DFT results

DFT (PBE) gives CaHf(BO₃)₂ [Pmn2₁] a magnetic moment per formula unit of 0.00 μB.